First-principles data

r2SCAN predicts that a randomly substituted solid solution of Pt0.125Zn0.875O (space group P63mc) (remark: The cell didn't keep the structure that is given, since its atoms moved up to 1.1 Å from their sites, so its values are those of a distorted form) has an average length of the zinc–oxygen bonds in this structure of 1.99 Å and an average length of the platinum–oxygen bonds in this structure of 2.24 Å.

r2SCAN predicts that a randomly substituted solid solution of Po0.257Zr0.743O2 (space group Fm-3m) (remark: The cell didn't keep the structure that is given, since its atoms lie 0.38 Å (rms) from their sites, so its values are those of a distorted form) has an average length of the zirconium–oxygen bonds in this structure of 2.28 Å and an average length of the polonium–oxygen bonds in this structure of 2.40 Å.